1. P63/mmc Re(0001) on F-43m CdS(110), fit 3: r2SCAN+rVV10 shortest nearest-neighbor distance across the interface 2.34 Å, interface dipole 0.538 eV
2. AgBiPdSe3 in P212121: HSE06 computed Eg (direct) 1.15 eV, computed electronic band gap Eg with SOC included 0.89 eV, computed direct gap Eg,dir with spin-orbit coupling included 0.99 eV
3. K2HoScS4 in P2/m: r2SCAN (remark: 4f levels left out) energy above hull (E_hull) 9 meV per atom, density ρ 3.56 g cm⁻³
4. Am1 O4 Sb1 in P21/c: r2SCAN abs(m_spin) on Am (SOC) 5.22 μB
5. film of CaSnF6(01-12) on hexagonal MoTe2(0001): r2SCAN+rVV10 work per unit area to separate the interface into two free surfaces 0.197 J/m2, shortest nearest-neighbor distance across the interface 3.11 Å, interface dipole 0.218 eV
6. Au3 Mn1 Zr12 in Fm-3: PBEsol maximum local moment m_max 2.73 μB, volume magnetization μ0M 0.00 T, spin polarization ratio at the Fermi energy (absolute value) 0.00 %, energy gain of the FM state over the most stable alternative spin configuration -12 meV per magnetic atom
7. Hg1 Li2 Pb1 Pd4 in R-3m: r2SCAN DOS at the Fermi level (SOC included) 0.42 per eV per atom
8. Be2 Mg1 N2 in P-3m1, absolute temperature 600 K: r2SCAN 3rd-order/2nd-order force ratio in percent for thermal displacements with classical statistics 16, percentage share of four-phonon interactions in the scattering of heat-conducting phonons 10, percentage contribution of tunneling to thermal conductivity 3
9. Ba3 Ni1 O4 in R-3, neutral V_O, μ_O at the O-rich limit: r2SCAN+U formation energy 4.02 eV
10. O8 P2 Zn3 in P-1, uniaxial [010] strain of -1.5%: r2SCAN average electron effective mass 0.43 m0
11. HfTa2Ru in Immm: r2SCAN Hf 5d electron count per atom (filled states) 2.9, Hf 5d-band center vs. EF (occupied states) -2.53 eV, Ta 5d electron count per atom (filled states) 4.0, Ta 5d-band center vs. EF (occupied states) -2.14 eV, Ru 4d electron count per atom (filled states) 7.3, Ru 4d-band center vs. EF (occupied states) -2.91 eV
12. film of RuO2(110) on NiSi(011), lattice match 2: r2SCAN+rVV10 work per unit area to separate the interface into two free surfaces 2.63 J/m2, shortest nearest-neighbor distance across the interface 1.67 Å, interfacial contact potential 0.758 eV
13. CaNiAs2O7 in P21/c: r2SCAN+U principal EFG component Vzz at the Ca site 2.75 ×10²¹ V/m², electric field gradient asymmetry η at the calcium nucleus 0.53, modulus of the calcium nuclear quadrupole coupling e²Qq/h 2.71 MHz, highest-frequency Ca NQR line 0.565 MHz, principal EFG component Vzz at the Ni site 7.92 ×10²¹ V/m², electric field gradient asymmetry η at the nickel nucleus 0.05
14. MoGa2 in P6222, (11-21) surface: r2SCAN E_vac − EF 4.45 eV
15. AgTaMoS4 in Pmma: r2SCAN+rVV10 net magnetization 0.00 μ_B/atom
16. ZnSe(110) with a CoAl overlayer: r2SCAN interface energy per unit area 1.30 J/m2